Simulation summary

Task: estimate the PET-MAD-S 1.6 (machine-learned potential) result for VNbP2 (Pmc21, orthorhombic).
Answer: volume of the unit cell 118.7 Å³ and number of atoms in the cell 8

Q: What does DFT (PBEsol) give for Mg3Hf2ZrN6 (C2/m, monoclinic)?
A: The unit cell volume is 267.2 Å³, the number of atoms in the cell is 24 and the volume per atom is 11.13 Å³.

Task: estimate the PET-OMat-S (machine-learned potential) result for Nb2NiAs (P21/m, monoclinic).
Answer: unit cell volume 125.3 Å³ and number of atoms in the cell 8

Task: estimate the DFT (r2SCAN) result for KMoF4 (C2/c, monoclinic).
Answer: volume of the conventional unit cell 379.0 Å³, number of atoms in the cell 24 and volume per atom 15.79 Å³

Q: What does r²SCAN+rVV10 give for Sn3Sb6Te11Se (Cm, monoclinic)?
A: The cell volume (42 atoms) is 1351 Å³ and the volume per atom is 32.16 Å³.

Task: estimate the DFT (r2SCAN) result for InSnO2 (R-3m, rhombohedral).
Answer: unit cell volume (hexagonal axes) 189.5 Å³ and number of atoms in the cell 12

Q: What does DFT (PBEsol) give for Ga7P5As2 (R3m, rhombohedral)?
A: The cell volume V (hexagonal axes) is 874.1 Å³, the number of formula units Z is 3 and the volume per atom is 20.81 Å³.

Q: What does DFT (r2SCAN) give for alpha-SnS (Pnma)?
A: The conventional cell volume (8 atoms) is 205.0 Å³ and the volume per atom is 25.63 Å³.

Q: What does MACE-MPA-0 (machine-learned potential) give for CsMnO2 (Fd-3m, cubic)?
A: The unit cell volume (Z = 8) is 678.2 Å³.

Q: What does DFT (PBE) give for Ti2TaPd3Ge3 (Amm2, orthorhombic)?
A: The cell volume V is 286.8 Å³, the number of atoms in the cell is 18 and the volume per atom is 15.93 Å³.

Task: estimate the DFT (PBEsol) result for zinc-blende GaP.
Answer: unit cell volume (Z = 4) 160.8 Å³ and volume per atom 20.09 Å³

Task: estimate the DFT (r2SCAN) result for Sc4HfZrIn2 (I4/mmm).
Answer: cell volume V 367.4 Å³ and number of formula units Z 2